Computed values

Ir₂V₃Ta₃ in R32, no. 155
functional: r2SCAN
reflectance at a wavelength of 450 nm: 60 %
reflectance at a wavelength of 550 nm: 67 %
reflectance at a wavelength of 633 nm: 66 %
reflectance at a wavelength of 650 nm: 66 %

CuNa₂P₄O₁₂ in C2/c, no. 15
functional: r2SCAN shifted to the HSE06 gap
E_onset (direct absorption, α = 1/μm): 4.75 eV
calculated absorption onset energy minus bandgap: 0.07 eV
E_onset (direct absorption, α = 10/μm): 6.13 eV
direct absorption coefficient at 589 nm: 0.00 per μm
η_max of an ideal 0.5 μm thick solar cell (direct transitions only): 0.0 %

Nb₂SrNa₂O₇ in I4/mmm, no. 139
functional: r2SCAN+rVV10
ρ: 4.53 g/cm³
energy of cohesion: 6.00 eV atom⁻¹

Rh10SnGe5 in Pm, -3% biaxial strain in the (001) plane
functional: r2SCAN
density of electronic states g(E) within roughly 0.4 eV on either side of the Fermi level: 0.509 states/eV per atom
elastic strain energy: 21.24 meV per atom
mean in-plane stress σ_∥ (positive = tensile): -7.767 GPa

ZrTiO4 in P1
functional: r2SCAN
electron eff. mass (3° off the (100) normal): 2.5 m_0
effective electron mass at 4° to the b* axis: 46 m_0

ScO₂ in C2/m, no. 12
functional: PBEsol
cell volume per atom: 10.4 Å³ per atom

Mo₂SeTe₃ in P2/m, no. 10, two-dimensional (2D) nanosheet, 1-layer
functional: rVV10
energy of cleavage: 0.46 J/m2

Zn₃Ag₄MgBa₂ in P4̄m2, no. 115
functional: r2SCAN
nearest-neighbour Ag–Zn distance: 2.67 Å
nearest-neighbour Mg–Ag distance: 2.77 Å
nearest-neighbour Ba–Ag distance: 3.49 Å